Simulation summary

formula; space group; method; result
Al5PAs3Sb; Imm2; HSE06; "unit cell volume 471.9 Å³; number of formula units Z 2; volume per atom 23.59 Å³"
GaVF6; No. 148; HSE12s; volume of the unit cell (hexagonal axes, 24 atoms) 305.9 Å³
YZrNO2; Pmma; PBEsol; "conventional cell volume (10 atoms) 137.3 Å³; volume per atom 13.73 Å³"
Cs2Cd2PBi; No. 99; HSE06; "cell volume V (6 atoms) 206.5 Å³; volume per atom 34.41 Å³"